First-principles data

crystal	symmetry	theory	largest ω_LO among the polar modes [1/cm]
C12H22CaO14	#5	r2SCAN and r2SCAN+rVV10	3496
Tl2CO3	#12	r2SCAN and r2SCAN+rVV10	1457
MgSnF4	#2	r²SCAN	560
CuCo2(AsO4)2	#2	r2SCAN+U and HSE06	911
Sc11Nb3O24	#1	r²SCAN	810
TmAgP2Se6	#163	r2SCAN and r2SCAN+rVV10	454
CoMoTeO6	#18	r2SCAN+U+rVV10 and HSE06	981
In2CrTeO8	#65	r2SCAN and HSE06	836